First-principles data

ZrGa3 intermetallic [I4/mmm] / optB88-vdW / conventional cell volume (8 atoms): 143.2 Å³
Al2Cd intermetallic [I4/mmm] / DFT-PBE / conventional cell volume: 113.7 Å³ / number of formula units Z: 2
half-Heusler LiMgP / DFT (LDA) / conventional cell volume: 207.0 Å³ / number of formula units Z: 4
ZnCdHg2Te4 [Cm] / DFT-PBEsol / conventional cell volume (32 atoms): 1052 Å³
silver manganese indium telluride (AgMnInTe3) [P1] / DFT-PBEsol / conventional cell volume: 189.5 Å³ / number of formula units Z: 1
vanadium molybdenum telluride (V2MoTe6) [C2/m] / HSE06+D3(BJ) / conventional cell volume (18 atoms): 406.3 Å³
LaPtGe3 [I4mm] / PET-OMat-S (machine-learned potential) / conventional cell volume: 206.1 Å³ / number of formula units Z: 2
MgZn3Sn2Ge2N8 [P1] / PET-OMat-S (machine-learned potential) / conventional cell volume (16 atoms): 206.9 Å³
zirconium tin oxide (ZrSn3O8) [I-42m] / DFT-r2SCAN / conventional cell volume: 274.6 Å³ / number of formula units Z: 2 / volume per atom: 11.44 Å³
SrB2O4 [Cccm] / DFT-r2SCAN / conventional cell volume: 302.0 Å³ / number of formula units Z: 4 / volume per atom: 10.79 Å³
calcium ruthenium oxide (CaRu3O12) [Cc] / DFT-r2SCAN / conventional cell volume (64 atoms): 1199 Å³ / volume per atom: 18.73 Å³
orthorhombic OsB2 / vdW-DF-cx / conventional cell volume: 54.96 Å³ / number of formula units Z: 2
ZrTiSn intermetallic [P4/nmm] / DFT-r2SCAN / conventional cell volume: 125.8 Å³ / number of atoms in the cell: 6
Al4Se3S [P3m1] / PBE+D3 / conventional cell volume: 195.1 Å³ / number of formula units Z: 1
barium calcium germanide (BaCa3Ge2) [Pmc21] / DFT-r2SCAN / conventional cell volume (12 atoms): 369.7 Å³ / volume per atom: 30.81 Å³
sodium bismuth sulfide (NaBiS2) [P4/mmm] / MACE-MPA-0 (machine-learned potential) / conventional cell volume: 93.73 Å³ / number of atoms in the cell: 4